First-principles data

## calcium thioaluminate (CaAl2S4) in R-3m, #166
ensemble Monte Carlo (on r2SCAN's valleys corrected by HSE06) results
Monte Carlo electron mobility along the field: 210 cm2/V·s
electron ⟨E⟩ at 100 kV/cm: 0.084 eV
average electron velocity over the first 50 nm at 100 kV/cm: 1.24 10⁷ cm/s
v_drift (electrons, F = 100 kV/cm): 1.33 10⁷ cm/s